Task: estimate the GGA-PBEsol result for a slab cut parallel to the (100) plane of KMnF3 (ca. 9 Å thick, outermost fluorine exchanged for hydrogen).
Answer: separation of the outermost nuclei along the surface normal 7.982 Å and separation between a replacement atom and the closest atom in the rest of the thin film 1.719 Å